Computed values

With BEEF-vdW, we obtain for Co6PtNi in C2/m, monoclinic (remark: doubtful: it includes the strain energy of another functional's geometry) a ΔE_f of 0.01 eV atom⁻¹.
With r2SCAN, we obtain for GdSi/ZnS(110) a γ_int of -1.88 J/m2.
With r2SCAN, we obtain for Y2Ru2Zn in C2/c, monoclinic a local magnetic moment on Ru of 0.34 Bohr magnetons.
With r2SCAN+rVV10, we obtain for KPd2Sb2 in C2/m, monoclinic a colour parameter L* of 77, a CIE 1976 a* coordinate of -4, a CIELAB b* of 8 and a C*_ab of 9.
With r2SCAN, we obtain for SrNiN in Pnma, orthorhombic a total magnetic moment per atom of 0.11 μB/atom.
With r2SCAN, we obtain for a neutral Mg vacancy in Li2MgIrO4 in P2/m (32-atom cell) a DOS near E_F (about ±0.4 eV) of 0.218 states/eV per atom, a degree of spin polarisation around E_F of -77.54 %, a cell spin magnetic moment of 5.998 Bohr magnetons and a largest single-site spin moment (m_max) of 0.857 Bohr magnetons.
With HSE06, we obtain for CdAs2 in Pna21, orthorhombic a computed minimum direct energy gap of 1.624 eV.
Calculations on Y3PS2 in C2/c, monoclinic with PBEsol yield a volume of 20.9 Å³/atom.
With PBEsol+DMFT, we obtain for MoMnIrGe in F-43m, cubic (uniaxial strain ∥ [001]: +2%, transverse dimensions constant) a largest lasting magnetic moment of any d shell in the paramagnetic regime of 2.791 Bohr magnetons and a largest instantaneous d-shell magnetic moment of 3.109 Bohr magnetons.
With r2SCAN+rVV10, we obtain for PrIrCl in P-3m1 a modulus of rigidity of 18 GPa and an E-modulus of 48 GPa.
With r2SCAN, we obtain for La2Pd4BiAs3 in P-4m2, tetragonal an imaginary part of the interband dielectric function at 3 eV of 11 and an imaginary part of the interband dielectric function at 5 eV of 8.2.
With PET-OMat-S (machine-learned potential), we obtain for Ca2MoCuN2 in Pmmm, orthorhombic a bulk elastic modulus of 82 GPa.
Calculations on N on O's site in BaSrO2 in R-3m with HSE06 (remark: further charges may be stable) yield a (0/-) defect level above the top of the valence band of 2.45 eV and a (0/-) defect level below the bottom of the conduction band of 1.55 eV.
With HSE06, we obtain for MoSi2-type AlAu2 a lowest zone-center optical phonon frequency (negative if imaginary) of 87.05 1/cm.
Calculations on Hg2Mg4SeTe5 in P3m1, trigonal with r2SCAN yield a lowest zone-center optical phonon frequency (negative if imaginary) of 15.92 1/cm.
With r2SCAN, we obtain for YAg5Zn2 in Immm, orthorhombic a ΔE_f of -0.12 eV atom⁻¹.
With r2SCAN+rVV10, we obtain for Tl2BiSbTe4 in P2/m, monoclinic an energy above the hull (EAH) of 2 meV/atom, a cohesive energy (E_coh) of 2.80 eV atom⁻¹, a crystallographic density D_x of 7.63 g/cm³ and a formation energy with SOC of -0.237 eV atom⁻¹.
With r2SCAN, we obtain for Ta3Rh5 in Cmmm, orthorhombic a Ta-5d N(E_F) per eV per Ta atom of 0.81 and a Rh-4d N(E_F) per eV per Rh atom of 0.50.
With r2SCAN+rVV10, we obtain for TlCaI3 in Cmcm, orthorhombic a ΔE_f of -1.41 eV atom⁻¹.
Calculations on the (110) surface of MnAl3 in I4/mmm with r2SCAN yield a workfunction of 4.35 eV.
Calculations on CaAu2Al2 in P4/nmm with r2SCAN yield a volume of 20.1 Å³/atom.
With r2SCAN, we obtain for Nb2V9SiB6 in P4/mcc, tetragonal a total magnetic moment per atom of 0.00 μB/atom.
With r2SCAN, we obtain for AgCuSe in Cmcm, orthorhombic an energy above the hull (EAH) of 42 meV/atom, a cohesive energy (E_coh) of 3.21 eV atom⁻¹ and a crystallographic density D_x of 6.92 g/cm³. In the lab, AgCuSe (orthorhombic) shows a density of 7.885 g/cm³ (293 K, X-ray diffraction).
Calculations on CsPbI2Br in Pnma, orthorhombic with BEEF-vdW yield an a-axis length of 9.201 Å, a unit-cell parameter b of 11.982 Å and a length of lattice vector c of 8.860 Å.
Calculations on RuRh4Ga5 in P4/mmm, tetragonal with r2SCAN yield an imaginary part of the interband dielectric function at 3 eV of 13 and an imaginary part of the interband dielectric function at 5 eV of 5.0.
Calculations on Hf3C2O in C2/m with r2SCAN yield a mean net atomic charge of Hf from Bader analysis of 1.99 e, a mean net atomic charge of C from Bader analysis of -2.24 e and a mean net atomic charge of O from Bader analysis of -1.51 e.
With r2SCAN+rVV10, we obtain for RbLiSe in P4/nmm, tetragonal (at T = 300 K) a median mean free path (MFP) of heat-conducting phonons of 15 nm, a median group velocity of heat-carrying phonons of 1.9 km s⁻¹ and a median relaxation time τ of the heat carriers of 7.7 ps.
Calculations on Y3Sc5S8 in R-3m, rhombohedral with r2SCAN yield an a-axis length of 7.543 Å and a length of lattice vector c of 18.54 Å.
With r2SCAN, we obtain for Ta5WMo6 in Immm, orthorhombic a stiffness coefficient c44 of 76.7 GPa, a stiffness coefficient c55 of 132 GPa and a stiffness coefficient c66 of 76.1 GPa.
Calculations on hydrogen in an interstitial position in As2Te2Se in R-3m, rhombohedral with r2SCAN+rVV10, against HSE06's band edges (remark: relaxed again to a volume 8% larger than its try's) yield a deepest defect transition level, from the nearer of the VBM and CBM of 0.37 eV, a donor ionisation energy (E_C − E_D) of 0.37 eV, an acceptor level above the VBM of 0.45 eV and a formation energy of interstitial H⁺ with the Fermi level at the valence band maximum of 1.12 eV.
With PBEsol, we obtain for Sn4SSe3 in C2/m, monoclinic ([001] axis strained uniaxially by -1.6%) an energy relative to the unstrained structure of 1.312 meV/atom and a σ_uniaxial (tensile > 0) of -0.929 GPa.
Calculations on C12H17ClN3O6 in Fdd2 with r2SCAN+rVV10 shifted to the HSE06 gap yield a computed absorption threshold measured from the band-gap energy of 0.02 eV, an energy at which direct absorption first reaches 10 per micrometre of 2.18 eV, a direct absorption coefficient at 589 nm of 0.00 per μm and a photovoltaic efficiency limit of a 0.5 μm film from direct optical transitions of 8.2 %.